Computed values

formula, space group, system, method, remark, result
CsGeF5, "Imma, No. 74", -, r2SCAN, -, electron density of states mass 0.69 m_e; effective density of conduction states at 300 K 1.4e+19 per cm³; distance to the next conduction band 2.40 eV; hole mass 9.3 m_e; hole density of states mass 12 m_e; effective density of valence states at 300 K 1e+21 per cm³
Fe3Ir3Co8, "Cmmm, No. 65", uniaxially strained by -3% along [010], PBEsol, -, "density of states within about 0.4 eV of the Fermi level 1.341 states/eV per atom; spin polarisation near the Fermi level -17.23 %; largest spin moment on one atom 2.483 μB; energy relative to the unstrained cell 5.898 meV/atom; uniaxial stress, positive in tension -5.356 GPa"
Cs2H3AsSeO8, "P-1, No. 2", -, r2SCAN, -, mean Bader charge (Cs) 0.92 e; mean Bader charge (H) 0.65 e; mean Bader charge (As) 2.80 e; mean Bader charge (Se) 2.95 e; mean Bader charge (O) -1.19 e
MgZn2S3, Cmc21, -, Boltzmann equation in r2SCAN+rVV10, -, "share of the lattice thermal conductivity that is tunnelling between modes at 300 K by the Boltzmann equation in r2SCAN 1.00 %; ratio of the best direction's lattice thermal conductivity to the worst's at 300 K by the Boltzmann equation in r2SCAN 1.17; lattice thermal conductivity in its worst direction at 300 K by the Boltzmann equation in r2SCAN 14.56 W/(m K); mean width of the phonons, as a share of their frequency, at 300 K by the Boltzmann equation in r2SCAN 1.30 %; mean lattice thermal conductivity at 300 K by the Boltzmann equation in r2SCAN 15.70 W/(m K)"
KNaAs3, "Fmmm, No. 69", -, r2SCAN+rVV10, -, distance to the next valence band 0.62 eV
CaPbMgSnTe4, Pmmm, (100) surface, r2SCAN+rVV10, -, surface energy 0.37 J/m2
Y5Ge2O12, "C2/m, No. 12", -, "Meep, on r2SCAN", -, wire grid's extinction ratio at 193 nm 8.6 dB; wire grid's transmittance at 193 nm 55 %
BaSrMgSb2, "Cmc21, No. 36", holes in the valence band, HSE06 + spin-orbit coupling, -, Seebeck coefficient at 300 K (doping 1e+18 per cm³) 378 μV/K; Seebeck coefficient at 300 K (doping 1e+19 per cm³) 192 μV/K; Seebeck coefficient at 300 K (doping 1e+20 per cm³) 81 μV/K; Seebeck coefficient at 300 K (doping 1e+21 per cm³) 24 μV/K
Mg4FeO5, P-1, -, HSE06, -, calculated band gap 3.68 eV
Ag4Zn2Al, "Cmmm, No. 65", -, r2SCAN, -, plasma frequency 6.69 eV; rms Fermi velocity 9.89 ×10⁵ m/s; resistivity times mean free path 11.5 ×10⁻¹⁶ Ω m²; lowest plasma frequency 6.14 eV; highest plasma frequency 7.58 eV; resistivity times mean free path along best axis 9.39 ×10⁻¹⁶ Ω m²
MgCdSi2As4, "I-4, No. 82", -, r2SCAN, -, hole mass (harmonic mean over directions) 0.247 m_e
W2Be17, "R-3m, No. 166", -, r2SCAN, -, resistivity times mean free path along worst axis 15.9 ×10⁻¹⁶ Ω m²
CaPt2Zn2, "I4/mmm, No. 139", -, r2SCAN, -, colour CIELAB (L*) 83; colour CIELAB (a*) 0.00; colour CIELAB (b*) 4; colour CIELAB (C*) 4
K6InF12, R-3, -, HSE06, -, calculated band gap 3.48 eV
NaCuThTe3, Cmcm, -, r2SCAN+rVV10, -, energy above hull 7 meV/atom; cohesive energy 4.24 eV/atom; density 6.45 g/cm³; formation energy with spin-orbit coupling -1.050 eV/atom
LiSc2I6, "P-1, No. 2", -, HSE06, -, calculated layer band gap 1.24 eV
PdPb2, "I4/mcm, No. 140", at the lattice parameters of PdIn2, HSE06, -, density of states within about 0.2 eV of the Fermi level 0.370 states/eV per atom
Na4CeIn3S8, R-3m, -, r2SCAN, -, plasma frequency 0.57 eV; rms Fermi velocity 1.48 ×10⁵ m/s; resistivity times mean free path 426 ×10⁻¹⁶ Ω m²; lowest plasma frequency 0.42 eV; highest plasma frequency 0.63 eV; resistivity times mean free path along best axis 358 ×10⁻¹⁶ Ω m²
K2MnS3, "Cmcm, No. 63", -, r2SCAN+rVV10, -, states at the Fermi level per eV per atom of its element (Mn 3d) 0.11; states at the Fermi level per eV per atom of its element (S 3p) 0.081
C10H28Co2N2O18, "P-1, No. 2", -, r2SCAN+U+rVV10, -, elastic constant (C24) 9.7 GPa; elastic constant (C25) 2.2 GPa; elastic constant (C26) -0.7 GPa; elastic constant (C34) 10.4 GPa; elastic constant (C35) -0.1 GPa; elastic constant (C36) 1.5 GPa
BaSiO3, R-3m, -, r2SCAN, -, nearest neighbours (Si–O) 1.79 Å; nearest neighbours (Ba–O) 2.78 Å
InMo6S8, R-3, -, r2SCAN, -, absorption of a small sphere in water (400 to 700 nm) 10 μm²/μm³; absorption of a small sphere in water (700 to 1350 nm) 3.8 μm²/μm³
Sr2NbN3, "C2/c, No. 15", "Li incorporated on the Sr sublattice, 8f site, fractional coordinates 0.24, 0.2, 0.86", r2SCAN with HSE06 band edges, -, emission width at 300 K (electron capture at charge 0) 0.41 eV
ScRhGa4, "Cmcm, No. 63", -, r2SCAN, -, volume 16.7 Å³/atom
C4H4CuN2O4Re, "P21/c, No. 14", -, r2SCAN+rVV10, -, nearest neighbours (C–H) 1.08 Å; nearest neighbours (C–N) 1.34 Å; nearest neighbours (Re–O) 1.72 Å; nearest neighbours (Cu–N) 1.90 Å
NiPd4ZnGa2, P4/mmm, -, r2SCAN, -, spin polarisation at Fermi level -15 %
Ba3OTe2, "P-3m1, No. 164", -, r2SCAN, -, volume 34.9 Å³/atom
Ti5Ge3N, "P63/mcm, No. 193", -, r2SCAN, -, superconducting temperature at other mu star (0.10) 0.66 K; superconducting temperature at other mu star (0.16) 0.00 K
BaCr(PO4)2, "C2/m, No. 12", -, r2SCAN+U shifted to the HSE06 gap, -, refractive index at 589 nm (at 33° from a) 1.84; refractive index at 589 nm (at 39° from c) 2.08; refractive index at 589 nm (along b) 2.16
Mn3ZnS2Te2, Pm, -, MACE-MPA-0 (machine-learned potential), doubtful, bulk modulus 34 GPa
NaHoCr2O8, "I-4m2, No. 119", -, HSE06, 4f levels left out, calculated least direct gap 3.48 eV
Lu4Zr3O12, "P-1, No. 2", electron carriers, HSE06 + spin-orbit coupling, -, Seebeck coefficient at 600 K (doping 1e+18 per cm³) -684 μV/K; Seebeck coefficient at 600 K (doping 1e+19 per cm³) -486 μV/K; Seebeck coefficient at 600 K (doping 1e+20 per cm³) -291 μV/K; Seebeck coefficient at 600 K (doping 1e+21 per cm³) -117 μV/K